Computed values

At the N12 level, hexagonal CoNi3 (P-6m2) (+1.5% biaxial strain in (0001), no Poisson relaxation) (remark: doubtful: the average over energy may be far from the value at the Fermi level itself, and can even change the other way) shows a D(E) averaged from about 0.2 eV below to about 0.2 eV above EF of 1.523 states/eV per atom.